{"formula": "SmAlO3", "sg": "R-3c", "measured": "SmAlO3 (perovskite, Pnma): density = 7.18 g/cm³", "xc": "DFT (PBE)", "density ρ [g/cc]": 7.01, "decomposition energy (negative if stable) [meV/atom]": 6}